Calculated properties

## VTaO5 (Pnma, no. 62), Br replacing O (Br_O) (site 1 of 4), 1/20 substitution
MS0 results
calculated widest gap near the Fermi level: 1.350 eV
calculated gap between filled and empty levels: 0.425 eV